{"compound": "V₃Mn₄Al intermetallic", "space_group": "Pmmm, No. 47", "method": "r²SCAN", "computed E_gap [eV]": 0.00}
{"compound": "cadmium zinc selenide CdZnSe₂", "space_group": "Cm, No. 8", "system": "v_{Cd}, site 2a: 0 0 0", "method": "HSE", "remark": "further charges may be stable", "charge-state transition level (2+/0) referenced to the VBM [eV]": 0.35, "charge-state transition level (2+/0) under the CBM [eV]": 1.49, "charge-state transition level (0/−) referenced to the VBM [eV]": 0.57, "charge-state transition level (0/−) under the CBM [eV]": 1.28, "charge-state transition level (−/2−) referenced to the VBM [eV]": 0.68, "charge-state transition level (−/2−) under the CBM [eV]": 1.17}
{"compound": "zirconium indium selenide ZrInSe", "space_group": "P4/nmm, No. 129", "method": "HSE", "remark": "without LO-TO splitting", "maximum zone-center phonon frequency (no LO-TO splitting) [cm^-1]": 222}
{"compound": "TeSe₂", "space_group": "C2/m, No. 12", "system": "ε_[001] = -1%, uniaxial", "method": "rVV10", "average volume per atom [A^3/atom]": 28.6}
{"compound": "Pb₂Cs₂TeS₂", "space_group": "C2/m, No. 12", "method": "HSE", "computed direct band gap [eV]": 1.77, "computed E_gap with SO coupling [eV]": 1.16, "computed direct band gap with SOC [eV]": 1.35}
{"compound": "tetragonal Lu₂Ge₂O₇", "method": "r²SCAN", "zz component of the Lu electric-field-gradient tensor in its principal axis system [×10²¹ V/m²]": 15.3, "η of the EFG at Lu": 0.82, "absolute value of eQV_zz/h at the lutetium nucleus [MHz]": 1289, "frequency of the uppermost Lu NQR line [MHz]": 257, "zz component of the Ge electric-field-gradient tensor in its principal axis system [×10²¹ V/m²]": -8.23, "η of the EFG at Ge": 0.46}
{"compound": "FeMnSbO₆", "space_group": "P4₂nm, No. 102", "system": "T = 600 K", "method": "r2SCAN+U", "upper cut-off frequency enclosing 50% of the integrated spectral thermal conductivity κ(ω) for 100 nm grains [cm^-1]": 114, "upper cut-off frequency enclosing 90% of the integrated spectral thermal conductivity κ(ω) for 100 nm grains [cm^-1]": 286}
{"compound": "GaInAsN", "space_group": "P3m1", "method": "r2SCANh", "average volume per atom [A^3/atom]": 18.9}
{"compound": "La₄P₂TeSe", "space_group": "P2/m, No. 10", "method": "r2SCAN+rVV10", "bare Drude plasma energy [eV]": 3.56, "minimum Drude plasma frequency over polarization directions [eV]": 3.08, "lowest bulk plasmon energy [eV]": 1.48, "transparency bandwidth above the plasmon resonance [eV]": 0.51, "solar absorptivity of the opaque material [%]": 63, "T_lum (film thickness 10 nm) [%]": 68}
{"compound": "GaLaO₂S", "space_group": "P4mm, No. 99", "method": "r²SCAN", "me* in the ab plane [mₑ]": 0.28, "electron effective mass along c [mₑ]": 0.21}
{"compound": "rubidium calcium europium phosphide Rb₂CaEuP₂", "space_group": "P4̄m2, No. 115", "method": "r2SCAN+rVV10", "barycentre of the filled part of the P 3p band referenced to the valence band edge Ev [eV]": -2.26}
{"compound": "C7H15N3O5", "space_group": "P21", "method": "r2SCAN+rVV10", "DOS effective mass md* of the conduction band [mₑ]": 7.7, "Nc at 300 K [cm^-3]": 5.3e+20, "energy difference between the first and second conduction bands [eV]": 0.00, "mh [mₑ]": 29, "hole density-of-states effective mass [mₑ]": 12, "effective DOS Nv (T = 300 K) [cm^-3]": 1e+21}